First-principles data

formula; symmetry; case; theory; remark; result
tetragonal NaCsTe; P4/nmm; Te_i; r2SCAN+rVV10 with HSE06 band edges; further charges may be stable; "zero-phonon line for hole capture in charge state -2 2.21 eV; lattice relaxation energy for hole capture by the -2 charge state 0.66 eV; mean phonon energy Eph for capture of a hole by the -2 charge state 11 meV; lower bound on the Huang–Rhys factor S for hole capture in charge state -2 60.9; classical barrier ΔEb for non-radiative hole capture in the -2 charge state 0.90 eV; photoluminescence peak energy for radiative recombination of a valence-band hole with the defect in charge state -2 1.55 eV"
tetragonal Pd2Ni2Fe7Cu3; P4mm; -; HSE06 hybrid DFT; -; calculated E_gap 0.00 eV
Hf2TiS6; C2/m; Al on Hf's site, in the growth that favours it most; r2SCAN+rVV10 with HSE06 band edges; -; "formation energy at the VBM for charge state +1 1.17 eV; formation energy at the VBM for charge state -1 1.39 eV"
triclinic C16H20Cu2MgN2O22; P-1; -; r2SCAN+rVV10; -; formation energy -0.79 eV atom⁻¹